Calculated properties

formula & space group & method & reflectance dip wavelength [nm] & dip reflectivity R$_{dip}$ [%] \\
\hline
B$_{2}$Co$_{2}$Sr & I4/mmm & r2SCAN & 470 & 27 \\
BiGa & Fmmm & r2SCAN+rVV10 & 460 & 78 \\
AgBaGaIn$_{2}$ & I4mm & r2SCAN & 490 & 54 \\
tetragonal GaMn$_{2}$Ni & - & r2SCAN & 550 & 50 \\
Ni$_{3}$Pd$_{2}$Ta & Cmmm & r2SCAN & 580 & 59 \\
Ba$_{3}$O$_{9}$Te$_{2}$Zn & P-3m1 & r2SCAN & 490 & 9 \\
Y4RuZn3 & P4/mmm & r2SCAN & 460 & 44 \\
AuPdSr$_{2}$ & P2$_{1}$/m & r2SCAN & 490 & 43 \\
Ga$_{4}$Pt$_{2}$RhSr & R-3m & r2SCAN & 410 & 33 \\
CuTi$_{3}$Zn$_{2}$ & P4/mmm & r2SCAN & 550 & 47 \\
LaOsSi & P4/nmm & r2SCAN & 710 & 36 \\
Ge$_{2}$Nb$_{3}$SiTi$_{3}$ & P-62m & r2SCAN & 440 & 41 \\
NbTa$_{14}$Ti & Cmmm & r2SCAN & 550 & 35 \\
Ba$_{2}$BiO$_{6}$Zn & Fm-3m & r2SCAN & 660 & 8 \\
RhS$_{3}$Sn & P2$_{1}$/m & r2SCAN+rVV10 & 580 & 38 \\
Al$_{2}$GaZn$_{9}$ & P4/mmm & r2SCAN & 530 & 74 \\
BaGe$_{3}$Ir & I4mm & r2SCAN & 470 & 40 \\
NPPuZn & R-3m & r2SCAN & 580 & 27 \\
Ba2SrCaAg & P4/mmm & r2SCAN & 460 & 44 \\
PtRhSr$_{2}$Zn & Imm2 & r2SCAN & 460 & 42 \\
cubic Laves phase Mg$_{2}$Pr & - & r2SCAN & 570 & 50 \\
Mn$_{2}$NiSi & F-43m & r2SCAN & 630 & 41 \\
Cr$_{2}$GaV$_{3}$ & P4/mmm & r2SCAN & 630 & 52 \\
MoIr5 & P-62m & r2SCAN & 400 & 63 \\
CaGa$_{4}$Mg$_{8}$ & I4/mmm & r2SCAN & 530 & 74 \\
LaNNiP & P4/nmm & r2SCAN & 640 & 25 \\
Sc2InAl2 & P4/mbm & r2SCAN & 550 & 51 \\
Al$_{2}$IrPd$_{2}$PtTi$_{2}$ & P-4m2 & r2SCAN & 430 & 39 \\
Y2Pd2Ga & Immm & r2SCAN & 400 & 31 \\
Sc4MgRu2Ga & R-3m & r2SCAN & 710 & 42 \\
P$_{3}$Pd$_{4}$Sr$_{2}$ & I-4m2 & r2SCAN & 460 & 35 \\
AuNiO$_{2}$ & P6$_{3}$/mmc & r2SCAN+U & 520 & 14 \\